According to r²SCAN+rVV10, TcBr2 (technetium bromide) (C2/m) has an average Tc Bader charge of 0.83 e and an average Br Bader charge of -0.41 e.
According to r²SCAN+U, Na2Sc2VO6 (C2/m) has a magnetization M of 0.1 μ_B/atom.
According to r2SCAN, CaEuCu2Sb2 (calcium europium copper antimonide) (P-3m1) has an absorption cross section per unit volume of a small sphere in water from 400 to 700 nm of 13 μm²/μm³ and an absorption cross section per unit volume of a small sphere in water from 700 to 1350 nm of 1.4 μm²/μm³.
At the r2SCAN level, Cd2ScTaO6 (cadmium scandium tantalum oxide) (P21/c) shows a cadmium electric field gradient (Vzz) of -6.30 ×10²¹ V/m², an electric field gradient asymmetry η at the cadmium nucleus of 0.11, a scandium electric field gradient (Vzz) of 1.31 ×10²¹ V/m², an electric field gradient asymmetry η at the scandium nucleus of 0.51, a Sc quadrupolar coupling constant CQ (absolute value) of 6.99 MHz and a highest nuclear quadrupole resonance frequency of scandium of 1.46 MHz.
At the rVV10 level, a freestanding sheet of P2 S3 (Pmn21) (2 ML) shows a cleavage energy Ecl of 0.3 J/m2.
According to r²SCAN+U, Mn2InTaO6 (manganese indium tantalum oxide) (R3) has an elastic constant C11 of 293 GPa, an elastic constant C12 of 147 GPa, an elastic constant C13 of 120 GPa, an elastic constant C33 of 237 GPa, an elastic constant C44 of 70.4 GPa and an elastic constant C14 of 5.1 GPa.
At the r²SCAN shifted to the HSE06 gap + SOC level, PbInBr3 (lead indium bromide) (P21/m) shows a theoretical absorption edge offset above Eg of 0.03 eV, an energy at which direct absorption first reaches 10 per micrometre of 2.86 eV, an optical absorption coefficient for vertical transitions at a wavelength of 589 nm of 0.00 per μm and a theoretical maximum power conversion efficiency of a 0.5 μm thick solar cell from direct absorption of 13.8 %.
At the r2SCAN level, Cm2S3 (Pnma) shows a volume of 23 Å³ per atom.
According to PBEsol, InGa2AlP4 (C2/m) has an average DOS within approximately ±0.2 eV of the Fermi level of 0.335 states/eV per atom.
At the r2SCAN level, SrNiSi (strontium nickel silicide) (Pnma) shows a bare plasma frequency ωpl of 2.37 eV, an RMS Fermi velocity of 2.97 ×10⁵ m/s, a product of resistivity and mean free path of 27.6 ×10⁻¹⁶ Ω m², a lowest Drude plasma frequency of 1.62 eV, a largest intraband plasma frequency of 2.90 eV and a product of bulk resistivity and mean free path (ρ0λ) along the optimal axis of 20.7 ×10⁻¹⁶ Ω m².
At the r²SCAN+rVV10 shifted to the HSE06 gap level, C12H19NO3 (P1) shows a refractive index at 589 nm normal to the ac plane of 1.60, an index of refraction at 589 nm along a principal axis tilted 6° from a of 1.67 and a n(589 nm) at 7° from c of 1.70.
According to r2SCAN, LiSr3IrO6 (lithium strontium iridium oxide) (C2/c) has a 5d orbital population per Ir atom (occupied states) of 6.3, a centre of gravity of the occupied Ir 5d states with respect to the top of the valence band of -4.55 eV, a 2p orbital population per O atom (occupied states) of 5.1 and a centre of gravity of the occupied O 2p states with respect to the top of the valence band of -3.17 eV.
At the r²SCAN+rVV10 level, C6H20N2O8P2 (P21/c) shows an electron effective mass along a of 0.85 m0, a me* (⊥ ab) of 2.5 m0 and a me* along b of 3.1 m0.
At the HSE06 level, V3Cr3Sn2 intermetallic (R32) (periodic 1/1 multilayer) shows a heat of formation of 0.4 eV atom⁻¹.
According to r²SCAN+rVV10, AlPSe4 (P-42c) has an electron DOS effective mass of 0.86 m0, a conduction band effective density of states Nc at 300 K of 2e+19 per cm³, a spacing of the two lowest CBs of 0.74 eV, an effective mass (holes) of 1.1 m0, a hole DOS mass mdh of 0.95 m0 and an effective density of states in the valence band at 300 K of 2.3e+19 per cm³.
According to r2SCAN, Ca6GaGe2 (calcium gallium germanide) (Immm) has a heat of formation of -0.5 eV atom⁻¹.
According to HSE06, TaRu2In (P4/mmm) has a volume of 16 Å³ per atom.
At the HSE06 level, K2Sn2O3 (potassium tin oxide) (I213) shows a theoretical minimum vertical gap between the valence and conduction bands of 1.89 eV, a theoretical energy gap including spin-orbit interaction of 1.76 eV and a theoretical Eg^dir (with SOC) of 1.76 eV.
At the r²SCAN+U level, Cu3FeO6 (copper iron oxide) (Cmmm) shows an average Cu Bader charge of 1.37 e, an average Fe Bader charge of 1.94 e and an average O Bader charge of -1.01 e.
At the PBEsol+U level, Li4IrO5 (lithium iridium oxide) (P-1) shows an electronic part of the relative permittivity (εel) of 8.04, an ionic permittivity of 13.3, an optical index n of 2.84, a linear birefringence of 0.641, a sub-bandgap reflectance of 0.229 and an electronic polarisability of 14.6 Å³ per formula unit.
At the r²SCAN + SOC level, mobile electrons in CuGaSe2 (copper gallium selenide) (P3m1) (remark: The undoped crystal's own electrons and holes change the coefficient by 10 μV/K or more up to 10²⁰ per cm³ at 300 K, up to 10²⁰ at 600 K and up to 10²¹ at 900 K, and the second set's often at heavier doping and lower temperature too. Those values hang on the overlap, and on giving electrons and holes the same relaxation time. r2SCAN can close a real gap. HSE06 gives these bands no gap) shows a Seebeck coefficient S at T = 300 K and doping concentration 1e+18 cm⁻³ of -29 uV/K, a Seebeck coefficient S at T = 300 K and doping concentration 1e+19 cm⁻³ of -30 uV/K, a Seebeck coefficient S at T = 300 K and doping concentration 1e+20 cm⁻³ of -37 uV/K and a Seebeck coefficient S at T = 300 K and doping concentration 1e+21 cm⁻³ of -35 uV/K.
According to r²SCAN+rVV10, C3 Ge1 Ta4(10-10) surface (P63/mmc) has a workfunction of 3.7 eV.
At the r²SCAN+U+rVV10 shifted to the HSE06 gap level, WMo2Br12 (tungsten molybdenum bromide) (P-31m) shows a refractive index n (λ → ∞) of 2.56, an electronic part of the relative permittivity (εel) of 6.57, a real part of the complex refractive index at 589 nm of 2.43, a long-wavelength birefringence of 0.047, a birefringence at 589 nm of 0.198 and an energy at which direct absorption first reaches 1 per micrometre of 1.32 eV.
At the GFN1-xTB (tight binding) level, In5As4Sb (R3m) (at 1.5 GPa) shows a min. optical phonon freq. at Γ (imag. as negative) of -27.53 1/cm.